Simulation summary

Within r2SCAN+rVV10, Ba2CaS3 (P-3m1, trigonal) is found to have an incompressibility of 51 GPa.
PtSnS3 (R-3, rhombohedral) was studied in r2SCAN+rVV10, where its incompressibility equals 39 GPa.